- Ba2Cu2Sn [C2/c, #15]: DFT-r2SCAN average Bader volume of Ba 28.2 Å³, average Bader volume of Cu 22.6 Å³, average Bader volume of Sn 37.9 Å³